compound & symmetry & system & functional & result \\
\hline
tetragonal Sr$_{2}$LaPt & P4/nmm, #129 & - & r²SCAN & elastic constant C$_{11}$ 53.9 GPa; elastic constant C$_{12}$ 20.0 GPa; elastic constant C$_{13}$ 13.2 GPa; elastic constant C$_{33}$ 32.8 GPa; elastic constant C$_{44}$ 11.7 GPa; elastic constant C$_{66}$ 14.9 GPa \\
monoclinic Ag$_{2}$MgSiSe$_{3}$S & Cm, #8 & $\mathrm{F_{S}}$ center & HSE & (1+/1-) level relative to the valence band maximum 1.32 eV; (1+/1-) level's depth below the conduction band minimum 0.58 eV \\
Ti4Mn3Ru & Pmmm & - & r²SCAN & formation energy -0.30 eV atom⁻¹ \\
orthorhombic HfFeIr & Imma, #74 & - & r²SCAN & iron electric field gradient (V$_{zz}$) -4.81 ×10²¹ V/m² \\
monoclinic ZnGa$_{5}$Al$_{6}$ & C2/m, #12 & - & r²SCAN & elastic constant C$_{46}$ 2.5 GPa \\
cubic Cd$_{2}$Zn & Fm$\bar{3}$m, #225 & - & r²SCAN & calculated bandgap 0.00 eV \\
HfAu2 & I4/mmm & on the lattice of TiAu2 & PET-OMat-S (machine-learned potential) & minimum optical phonon frequency ω$_{min}$ at the Γ point (imaginary modes negative) 124.3 1/cm \\
monoclinic K$_{2}$AcUSe$_{4}$ & P2/m, #10 & - & r²SCAN+rVV10 & energy above the ground-state hull 13 meV atom⁻¹; atomization energy per atom 4.66 eV atom⁻¹; theoretical density 5.54 g/cm3; formation energy with SOC -1.832 eV atom⁻¹ \\